Simulation summary

r2SCAN predicts that V2Ir3Pt (Cmmm) has an enthalpy of formation of -0.5 eV atom⁻¹.
HSE06 gives interstitial B in BaBPO5 (P3221) an E_CBM - E(0/−) of 2.71 eV, an E_CBM - E(−/2−) of 2.61 eV and an E_CBM - E(2−/3−) of 1.13 eV.
r2SCAN predicts that tetragonal NaAcOCl2 (P4/nmm) has a number of 3p electrons per chlorine atom in filled states of 5.6 and an occupied Cl 3p band center relative to the valence band maximum of -1.67 eV.
r2SCAN gives monoclinic ordered MgTa0.5Nb0.5N2 (P2/m) (remark: metallic, and in good metals electrons carry most of the heat) a ratio of bulk to shear moduli (K/G) of 1.44, a longitudinal acoustic velocity of 7.67 km s⁻¹, a sound velocity vT (shear mode) of 4.61 km s⁻¹, a mean sound velocity vm of 5.09 km s⁻¹, a Debye temperature of 695 K and a lower limit of lattice thermal conductivity of 2.0 W/(m K).
r2SCAN predicts that YAu4In3 (R-3m) (remark: metallic, and in good metals electrons carry most of the heat) has a ratio of bulk to shear moduli (K/G) of 7.75, a longitudinal acoustic velocity of 2.76 km s⁻¹, a sound velocity vT (shear mode) of 0.92 km s⁻¹, a mean sound velocity vm of 1.04 km s⁻¹, a Debye temperature of 112 K and a lower limit of lattice thermal conductivity of 0.33 W/(m K).
r2SCAN predicts that trigonal Ba3ScTi2O9 (P-3m1) has a plasma energy of 1.38 eV, a √⟨v_F²⟩ of 1.70 ×10⁵ m/s, an interconnect figure of merit ρλ of 47.0 ×10⁻¹⁶ Ω m², a lowest Drude plasma frequency of 1.04 eV, a maximum Drude plasma frequency of 1.52 eV and a ρ0λ along the best axis of 39.0 ×10⁻¹⁶ Ω m².
r2SCAN predicts that cubic Pt6Al2B (Fm-3m) has an interband contribution to ε2 at 3 eV of 12 and an interband contribution to ε2 at 5 eV of 7.8.
r2SCAN+U predicts that rhombohedral MnIn2TiO6 (R3) has a cV(298 K) of 0.458 J g⁻¹ K⁻¹.
r2SCAN+rVV10 gives Dy(10-10) on Ag2SO4(111) a shortest interatomic distance across the interface of 2.22 Å and an interface dipole (ID) of -0.65 eV.
r2SCAN+rVV10 gives triclinic ordered KFeSe0.5S1.5 (P1) a conduction-band effective mass of 4.70 m_0.
r2SCAN predicts that tetragonal HfZr2Ni4Bi2Sb2 (I-42m) has a bulk modulus B0 of 113 GPa.
r2SCAN shifted to the HSE06 gap gives tetragonal TlCu7S4 (P4/n) a calculated offset of the absorption onset above the band gap of 0.44 eV, an absorption threshold for vertical transitions at α = 10 μm⁻¹ of 2.40 eV, a 589 nm absorption coefficient due to k-conserving transitions of 3.5 per μm and an ideal solar cell efficiency for a 0.5 μm thick absorber with direct absorption only of 17.7 %.
r2SCAN predicts that monoclinic RbAu(IO3)4 (C2) has an electron effective mass along a direction 2° from [100] of 2.6 m_0, a me* along b of 19 m_0 and an electron m* at 2° relative to the a–b plane normal of 20 m_0.
r2SCAN+rVV10 gives rhombohedral InSb2Se (R3m) a main component Vzz of the EFG tensor at In of -1.83 ×10²¹ V/m², an indium electric field gradient (EFG) asymmetry parameter of 0.00, an In quadrupolar coupling constant CQ (absolute value) of 34.2 MHz, a highest NQR transition frequency for In of 5.70 MHz, a main component Vzz of the EFG tensor at Se of 2.10 ×10²¹ V/m² and a selenium electric field gradient (EFG) asymmetry parameter of 0.00.
r2SCAN+rVV10 gives monoclinic Ba3HfP3 (P2_1/c) a barium 5d density of states at the Fermi energy per eV per barium atom of 0.27, a hafnium 5d density of states at the Fermi energy per eV per hafnium atom of 0.74 and a phosphorus 3p density of states at the Fermi energy per eV per phosphorus atom of 0.026.
r2SCAN gives hexagonal Sn6SiO8 (P6_3mc) a net magnetization of 0.0 μB/atom.
r2SCAN shifted to the HSE06 gap predicts that monoclinic LaVO2(IO3)4·H2O (P2_1) has a RI (long-wavelength limit) of 1.99, a high-frequency dielectric constant ε∞ of 3.97, a n(589 nm) of 2.05, a long-wavelength Δn of 0.078, a birefringence at a wavelength of 589 nm of 0.090 and an Abbe number (νd) of 27.
r2SCAN with HSE06 band edges gives a germanium-for-arsenic substitution in tetragonal As2O5 (P4_12_12) (4a (0.1, 0.1, 0)) an E(0/−) - E_VBM of 1.52 eV and an E_CBM - E(0/−) of 2.16 eV.
PET-OMat-S (machine-learned potential) predicts that orthorhombic Sr2Co2CuO5 (Amm2) has a lowest zone-center optical phonon frequency (negative if imaginary) of -109.5 cm-1.
MACE-MPA-0+D3(BJ) (machine-learned potential) gives triclinic C18H10Cl2O2Se2 (P-1) an enthalpy of formation of -0.2 eV atom⁻¹.
r2SCAN+rVV10 predicts that a gold-for-palladium substitution (next to 4 Nb and 8 Pd) in tetragonal ScNbPd6 (P4/mmm) (sublattice concentration 1/24) has a substitution energy E_sub of 0.8 eV.
r2SCAN gives cubic BaAgAu4 (F-43m) an unscreened Drude plasma energy of 4.19 eV, a ħω of the lowest plasmon of 9.32 eV, a localized surface plasmon resonance quality factor −ε1/ε2 at 633 nm of 0.80, a solar absorptivity of the opaque material of 39 %, a visible light transmittance of a 10 nm film of 40 % and an interband ε2 averaged over 800–2500 nm of 33.
r2SCAN gives monoclinic Ti2V2C3 (C2/m) a mean atoms-in-molecules (AIM) charge on Ti of 1.62 e, a mean atoms-in-molecules (AIM) charge on V of 1.24 e and a mean atoms-in-molecules (AIM) charge on C of -1.90 e.
r2SCAN gives HfZr3N4 (Pm-3m) a volumetric mass density of 8.836 g/cm^3, a ⟨dNN⟩ of 2.285 Å, a unit cell dimension a of 4.571 Å and an average nearest-neighbor distance at the 6-coordinate Zr site of 2.285 Å.